First-principles data

- orthorhombic Sr$_2$Si, vacancy on the silicon sublattice (V$_\text{Si}$): r2SCAN with HSE06 band edges (remark: further charges may be stable) zero phonon line (hole capture at charge +1) 0.61 eV, relaxation energy (hole capture at charge +1) 0.15 eV, mean phonon energy (hole capture at charge +1) 19 meV, lower bound on the Huang Rhys factor (hole capture at charge +1) 8.0, classical barrier to nonradiative capture (hole capture at charge +1) 0.35 eV, emission peak if radiative (hole capture at charge +1) 0.46 eV
- TiTaMoRu (No. 99): SevenNet-l3i5 (machine-learned potential) elastic constant C44 61.43 GPa, Poisson's ratio (Hill average) 0.389, longitudinal speed of sound in a polycrystal 5.216 km/s, transverse speed of sound in a polycrystal 2.226 km/s, elastic Debye temperature 298.8 K